{"compound": "SrIn6", "space_group": "P4/nbm", "method": "DFT-r2SCAN", "Vzz at the Sr nucleus [×10²¹ V/m²]": -1.00, "η of the EFG at Sr": 0.00, "magnitude of e²qQ/h at the Sr site [MHz]": 7.41, "highest-frequency Sr NQR line [MHz]": 1.24}
{"compound": "Ba₅(PO₄)₃F", "space_group": "P6₃/m, No. 176", "method": "DFT-r2SCAN", "E(VB) − E(VB−1) [eV]": 0.00}
{"compound": "MgPtNiIn", "space_group": "F4̄3m, No. 216", "system": "-1% uniaxial strain along [111]", "method": "PBEsol+DMFT", "largest paramagnetic-state d-shell local moment at long times [μB]": 0.137, "max. d-shell μ_inst [μB]": 0.925, "mass enhancement factor": 1.303}
{"compound": "TlGeI3", "space_group": "Pnma", "method": "r²SCAN+rVV10", "thallium 6s occupation number per atom": 2.0, "occupied Tl 6s band center relative to the valence band maximum [eV]": -4.47, "thallium 6p occupation number per atom": 0.9, "germanium 4s occupation number per atom": 2.0, "occupied Ge 4s band center relative to the valence band maximum [eV]": -6.52, "germanium 4p occupation number per atom": 1.9}